When ordered Mg0.5Cd0.5CoNiIn [P-4m2] ((1,1) superlattice) is calculated with PBEsol+DMFT, the maximum long-time d-shell magnetic moment in the paramagnetic phase is 0.491 μB, the maximum instantaneous local moment of a d shell is 1.423 μB and the quasiparticle mass enhancement is 1.810.
When Cl replacing O (Cl_O) in α-PtO2 [P6_3mc] (Wyckoff position 2b at (1/3, 2/3, 0.39)) is calculated with r2SCAN+rVV10 with HSE06 band edges (remark: further charges may be stable), the ZPL (h⁺ capture at q = 0) is 2.01 eV, the relaxation energy for hole capture in charge state 0 is 0.49 eV, the average phonon energy for hole capture in charge state 0 is 47 meV, the lower bound on the HR factor for hole capture at charge 0 is 10.5, the classical hole capture barrier (q = 0) is 1.18 eV and the PL band maximum ħω_max for radiative capture of a VBM hole in charge state 0 is 1.52 eV.
We ran r2SCAN+rVV10 on Tl(0001) on La2SiO5(100) (X1 oxyorthosilicate structure) and found that its equilibrium interfacial distance d0 is 2.76 Å.
When Na6InF12 [R-3] is calculated with r2SCAN, the electron density-of-states effective mass is 2.1 mₑ, the electron effective density of states (Nc) at room temperature is 7.9e+19 cm⁻³, the E(next same-spin CB) − E(lowest CB) is 0.33 eV, the hole mass is 8.3 mₑ, the valence band DOS mass is 17 mₑ and the effective density of states at the valence band edge at room temperature is 1.8e+21 cm⁻³.
We ran r2SCAN on ScZr2Pd2 [P4/mbm] and found that its orbital-resolved DOS at EF for Sc 3d (eV⁻¹ per Sc atom) is 1.03, its orbital-resolved DOS at EF for Zr 4d (eV⁻¹ per Zr atom) is 1.18 and its orbital-resolved DOS at EF for Pd 4d (eV⁻¹ per Pd atom) is 0.17.
We ran r2SCAN+rVV10 on Sc2O2(SeO3) [P-1] (without spin polarization) and found that its atomic volume is 14 Å³ per atom.
We ran r2SCAN on a film of crystalline Hf3Nb on a-HfO2, with 4.5 O/nm² at the interface (remark: a learned potential made the glass; this method failed its lab check) and found that its metal gate effective work function is 3.606 eV.
When CoInTiS3 [P2_1/m] (absolute temperature 300 K) is calculated with r2SCAN+rVV10, the force from third-order IFCs as % of that from second-order IFCs at classical thermal displacements is 21, the percentage contribution of four-phonon processes to the scattering of heat-carrying phonons is 22 and the off-diagonal contribution to lattice thermal conductivity in percent is 10.
We ran r2SCAN+rVV10 on a film of Zn(0001) on Sc-terminated ScB2(11−21) and found that its interfacial cleavage energy is 1.98 J m⁻² and its equilibrium interfacial distance d0 is 1.85 Å.
We ran PBE0 on Ca on Ga's site next to Li on Ga's site in β-Ga2O3 [C2/m] and found that its binding energy of the complex ((Ca_Ga–Li_Ga)× from Ca_Ga′ + Li_Ga•, isolated defects minus complex) is 1.55 eV, its binding energy of the complex ((Ca_Ga–Li_Ga)′ from Ca_Ga′ + Li_Ga×, isolated defects minus complex) is 0.95 eV, its binding energy of the complex ((Ca_Ga–Li_Ga)′′ from Ca_Ga′ + Li_Ga′, isolated defects minus complex) is 0.11 eV and its binding energy of the complex ((Ca_Ga–Li_Ga)′′′ from Ca_Ga′ + Li_Ga′′, isolated defects minus complex) is -0.88 eV.
When a (100) slab of Nb2Ni [I4/mcm] (t_film = 12.3 Å) is calculated with r2SCAN, the workfunction is 3.6 eV.
When a (102) slab of Ba2Si3O8 [P2_1] (2 Ba termination above 2 O and 2 O, from the bulk band edges) is calculated with r2SCAN, the VBM depth below vacuum is 4.3 eV.
We ran r2SCAN on La2PdGe2 [C2/m] and found that its atomic volume is 25 Å³ per atom.
We ran r2SCAN on a (110) slab of BaPt2Sb2 [C2/m] (Pt termination above BaPtSb) and found that its out-of-plane displacement of outer platinum atoms (positive away from the slab centre) is -0.48 Å.
We ran r2SCAN on Ti4NbN [C2/c] and found that its Vzz(Nb) is 5.73 ×10²¹ V/m², its asymmetry parameter of the electric field gradient at Nb is 0.14, its absolute value of the nuclear quadrupole coupling constant of niobium is 44.3 MHz, its highest Nb NQR frequency is 7.37 MHz, its Vzz(N) is 1.34 ×10²¹ V/m² and its asymmetry parameter of the electric field gradient at N is 0.12.
We ran r2SCAN on La2Rh [Pnma] and found that its plasma frequency ωp is 2.81 eV, its root mean square (RMS) electron velocity on the Fermi surface is 3.27 ×10⁵ m/s, its ρλ is 21.7 ×10⁻¹⁶ Ω m², its minimum plasma energy ħω_p is 2.67 eV, its maximum plasma energy ħω_p is 3.07 eV and its ρ0λ along the best axis is 17.5 ×10⁻¹⁶ Ω m².
We ran evGW0@r2SCAN on ordered Ba0.5Sr0.5Sc2O4 [F-43m] and found that its calculated VBM–CBM gap is 5.6 eV.
We ran LDA on a (10-10) slab of Mg3Pd2Ag3 [P-62m] (t_film = 18.8 Å) and found that its workfunction is 4.3 eV.
We ran r2SCAN+rVV10 shifted to the HSE06 gap on C34H32N2O4 [P-1] and found that its n (λ = 589 nm, E at 19° to a) is 1.62, its refractive index at 589 nm in a direction 52° from the b axis is 2.14 and its principal refractive index at 589 nm (axis inclined 40° to c) is 2.38.
When a (001) slab of MnIr6Al5 [Cmmm] (a half layer of MnAl2 termination above 3 Ir) is calculated with r2SCAN, the scalar surface stress ½ Tr f (positive if tensile) is 3.5 N/m.
We ran r2SCAN+U on Ca2V(HPO4)2(PO4)·H2O [C2/c] and found that its electron density-of-states effective mass is 22 mₑ, its electron effective density of states (Nc) at room temperature is 2.6e+21 cm⁻³, its E(next same-spin CB) − E(lowest CB) is 0.00 eV, its exchange splitting between the conduction band minima of the two spin channels is 1.24 eV, its hole mass is 15 mₑ and its valence band DOS mass is 11 mₑ.
We ran r2SCAN on NaFeNbS3 [P2_1/m] and found that its energy above the hull (EAH) is 29 meV per atom, its cohesive energy of the solid is 4.62 eV per atom and its volumetric mass density is 3.99 g cm⁻³.
We ran HSE06+D3 on C3H3BrN2O3 [P2_1/m] (+1% (001) biaxial strain, out-of-plane dimension fixed) and found that its calculated VBM–CBM gap is 4.3 eV.
We ran r2SCAN+rVV10 on P-6m2 MoC(11-20) on P21 HfZrO4(10-2) [ferroelectric hafnia (210)] and found that its minimum atom–atom distance between film and substrate is 1.99 Å and its potential step due to the interface dipole is 0.563 eV.
We ran r2SCAN+U+rVV10 on CoO2 [Cm] and found that its calculated smallest valence-to-conduction band separation at the same k-point is 1.73 eV.
We ran r2SCAN on KMnW2O8 [P-1] and found that its volumetric mass density is 6.32 g cm⁻³, its energy relative to competing phases is 28 meV per atom and its cohesive energy of the solid is 5.85 eV per atom.
When Sb replacing Ge (Sb_Ge) in Mg3CuAl3Ge2 [P31m] (1 out of 6) is calculated with optB86b-vdW, the average DOS within approximately ±0.4 eV of the Fermi level is 0.281 states/eV per atom.
When PbScPuO6 [P-31c] is calculated with r2SCAN, the shortest Pu–O bond length is 2.00 Å, the shortest Sc–O bond length is 2.11 Å and the shortest Pb–O bond length is 2.54 Å.
We ran r2SCAN on Mg2NbPd3 [P4/mmm] and found that its unscreened Drude plasma frequency ħω_p is 5.26 eV, its energy of the lowest-lying plasmon is 10.09 eV, its −ε′/ε″ (633 nm) is 0.65, its solar absorptance at zero transmittance is 34 %, its visible light transmittance of a 10 nm film is 30 % and its hyperbolic bandwidth is 0.00 eV.
We ran r2SCAN+U on NiScF6 [R-3] (at 600 K) and found that its force from third-order IFCs as % of that from second-order IFCs at classical thermal displacements is 29, its percentage contribution of four-phonon processes to the scattering of heat-carrying phonons is 21 and its off-diagonal contribution to lattice thermal conductivity in percent is 24.
When LaCoNiAs2 [I-4m2] (-3% strain along the [001] axis, no transverse cell relaxation) is calculated with HSE06 (remark: doubtful), the energy relative to the unstrained structure is 6.051 meV per atom and the uniaxial stress (+ tensile, − compressive) is -3.389 GPa.
We ran r2SCAN+rVV10 on amorphous Ge20Se50Te30 (remark: a learned potential made the glass; its conductivities tend to be high) and found that its κ_min (Cahill-Pohl, 300 K) is 0.23 W/(m K), its Cahill-Pohl minimum thermal conductivity at high temperature is 0.24 W/(m K), its longitudinal wave velocity is 2.10 km/s and its transverse sound velocity vt is 1.14 km/s.